DFT results

crystal, symmetry, theory, adsorption energy of S by HSE06 [eV]
tetragonal YCuGa3(112) surface, I-4m2, the study of adsorption in HSE06 (starting from r2SCAN's structures), -1.497